First-principles data

- β-PdCu, (001)-plane biaxial strain: -1.2%: MEAM (force field) (remark: without LO-TO splitting) highest phonon wavenumber at q = 0 (without LO–TO splitting) 181 1/cm